First-principles data

| Compound | Symmetry | Functional | Result |
|---|---|---|---|
| C12H16Cl2CuN4O8 | P-1 | r²SCAN+rVV10 | spin splitting between the valence band edges 0.73 eV; opposite-spin CBM relative to the overall CBM 1.01 eV |
| CrSrNaF6 | P21/c | r²SCAN+U | spin splitting between the valence band edges 2.32 eV; opposite-spin CBM relative to the overall CBM 0.82 eV |
| USr2Rb3O6 | C2/m | r²SCAN+U | spin splitting between the valence band edges 1.40 eV; opposite-spin CBM relative to the overall CBM 0.16 eV |
| Y6Cu11O24 | P-1 | DFT-r2SCAN | spin splitting between the valence band edges 0.65 eV; opposite-spin CBM relative to the overall CBM 0.08 eV |
| NiMn2V3P6O24 | R3 | r²SCAN+U | spin splitting between the valence band edges 0.21 eV; opposite-spin CBM relative to the overall CBM 0.00 eV |
| FeYbTeO6 | P-31c | r²SCAN+U | spin splitting between the valence band edges 0.61 eV; opposite-spin CBM relative to the overall CBM 1.90 eV |
| YCeNa2F8 | I-4m2 | r²SCAN+U | spin splitting between the valence band edges 4.37 eV; opposite-spin CBM relative to the overall CBM 0.87 eV |
| Np3Rb4SbTe8 | R-3m | r²SCAN+rVV10 | spin splitting between the valence band edges 0.26 eV; opposite-spin CBM relative to the overall CBM 0.04 eV |
| NiB2F8 | C2/c | r²SCAN+U+rVV10 | spin splitting between the valence band edges 0.11 eV; opposite-spin CBM relative to the overall CBM 2.49 eV |
| MnNa6F12 | P-1 | r²SCAN+U | spin splitting between the valence band edges 0.10 eV |
| TiBr3 | P-1 | r²SCAN+U+rVV10 | spin splitting between the valence band edges 0.98 eV; opposite-spin CBM relative to the overall CBM 0.60 eV |
| Li2Cr(PO4)2 | Cc | r²SCAN+U | spin splitting between the valence band edges 0.61 eV; opposite-spin CBM relative to the overall CBM 2.10 eV |
| C15H14BrCuN3O2 | P-1 | r²SCAN+rVV10 | spin splitting between the valence band edges 0.08 eV; opposite-spin CBM relative to the overall CBM 1.27 eV |
| RbVO5P | P212121 | r²SCAN+U | spin splitting between the valence band edges 1.78 eV; opposite-spin CBM relative to the overall CBM 0.67 eV |
| Ca3V2O3S4 | P63 | DFT-r2SCAN | spin splitting between the valence band edges 0.82 eV; opposite-spin CBM relative to the overall CBM 0.44 eV |
| NpCdCsSe3 | Cmcm | r²SCAN+rVV10 | spin splitting between the valence band edges 1.63 eV; opposite-spin CBM relative to the overall CBM 0.04 eV |